First-principles data

Within r²SCAN, Cs5CuO2Te (space group #123) (at 1.5 GPa) is found to have an average volume per atom of 35.4 Å3/atom. YCoAl (space group #62) was studied in PBEsol, where its average volume per atom equals 17.2 Å3/atom.